First-principles data

compound & space group & theory & ΔE_hull [meV per atom] & crystal binding energy relative to isolated atoms [eV/atom] & ρ [g/cc] \\
\hline
H2SO4 & P21/c & r²SCAN+rVV10 & 0.0 & 3.97 & 2.37 \\